r2SCAN and r2SCAN+rVV10 run on Au₃AgS₂ (space group R3̄m) (remark: has imaginary modes) finished: optical dielectric constant = 7.90, index of refraction = 2.81, optical anisotropy Δn = 0.343, sub-gap reflectivity R = 0.226, electronic polarisability = 22.6 Å³ per formula unit, max. polar LO freq. = 395 1/cm
r2SCAN and r2SCAN+rVV10 run on HfIn₂F₆ (space group P3̄m1) finished: optical dielectric constant = 3.34, ionic dielectric constant = 26.1, index of refraction = 1.83, optical anisotropy Δn = 0.139, sub-gap reflectivity R = 0.086, electronic polarisability = 16.3 Å³ per formula unit
r2SCAN and r2SCAN+rVV10 run on Ga4Sb3As (space group P-43m) finished: optical dielectric constant = 15.0, ionic dielectric constant = 1.43, index of refraction = 3.87, optical anisotropy Δn = 0.000, sub-gap reflectivity R = 0.347, electronic polarisability = 42.3 Å³ per formula unit; vs measured: GaAs0.25Sb0.75 (alloy): electronic permittivity 12.1 (film, 77 K, spectral thermal emittance)
r2SCAN and r2SCAN+rVV10 run on InZnAgTe₃ (space group Cm) finished: optical dielectric constant = 9.14, ionic dielectric constant = 2.51, index of refraction = 3.02, optical anisotropy Δn = 0.037, sub-gap reflectivity R = 0.253, electronic polarisability = 33.1 Å³ per formula unit
HSE06 run on In₂TeS₂ (space group I4₁md) finished: optical dielectric constant = 5.34, index of refraction = 2.31, optical anisotropy Δn = 0.057, sub-gap reflectivity R = 0.157, electronic polarisability = 21.9 Å³ per formula unit
r²SCAN run on Ca2Nb2O7 (space group Cmc21) finished: optical dielectric constant = 4.38, ionic dielectric constant = 31.3, index of refraction = 2.09, optical anisotropy Δn = 0.103, sub-gap reflectivity R = 0.125, electronic polarisability = 18.1 Å³ per formula unit; vs measured: Ca2Nb2O7 (P21): refractive index 2.16 (single crystal, middle principal value)
HSE06 run on Mn₂TbO₅ (space group Pbam) finished: optical dielectric constant = 5.31, index of refraction = 2.30, optical anisotropy Δn = 0.306, sub-gap reflectivity R = 0.156, electronic polarisability = 12.4 Å³ per formula unit
HSE06 run on SnS₂ (space group R3̄m) finished: optical dielectric constant = 6.34, index of refraction = 2.52, optical anisotropy Δn = 0.512, sub-gap reflectivity R = 0.186, electronic polarisability = 10.6 Å³ per formula unit; vs measured: SnS2 (CdI2 type, P-3m1): size of the birefringence 0.69 (single crystal, at 690 nm); SnS2 (P-3m1): electronic permittivity 5.7 (along c, infrared reflectivity), refractive index 2.16 (at 589 nm, least principal value)
HSE06 run on nabimusaite (KCa₁₂Si₄O₂₆S₂F) finished: optical dielectric constant = 2.73, index of refraction = 1.65, optical anisotropy Δn = 0.015, sub-gap reflectivity R = 0.060, electronic polarisability = 53.2 Å³ per formula unit
HSE06 run on MgCsI₃ (space group P6₃/mmc) finished: optical dielectric constant = 3.48, index of refraction = 1.87, optical anisotropy Δn = 0.018, sub-gap reflectivity R = 0.091, electronic polarisability = 21.7 Å³ per formula unit
r²SCAN run on Ga₂CuAsSe₂ (space group Cmc2₁) finished: optical dielectric constant = 12.1, ionic dielectric constant = 3.30, index of refraction = 3.48, optical anisotropy Δn = 0.391, sub-gap reflectivity R = 0.307, electronic polarisability = 25.4 Å³ per formula unit
r2SCAN+U and HSE06 run on MoGaSrO₅ (space group C2/c) (remark: has imaginary modes) finished: optical dielectric constant = 4.99, index of refraction = 2.23, optical anisotropy Δn = 0.560, sub-gap reflectivity R = 0.145, electronic polarisability = 14.7 Å³ per formula unit, max. polar LO freq. = 811 1/cm